First-principles data

r²SCAN shifted to the HSE06 gap gives Ba3SrOs2O9 (P-3m1) a theoretical offset of the absorption onset above the band gap of 0.32 eV, a photon energy hν at the 10 per micron onset of direct absorption of 2.87 eV, a coefficient of direct absorption for 589 nm light of 0.00 per μm and a limiting efficiency of a 0.5-micrometre-thick solar cell based on the direct absorption spectrum of 7.3 %.

r²SCAN+D3(BJ)-ATM gives Cd<sub>5</sub>In<sub>2</sub>S<sub>8</sub> (I-4m2, No. 119) a directional harmonic mean hole mass ⟨1/m<sub>h</sub>*⟩⁻¹ of 0.537 m₀.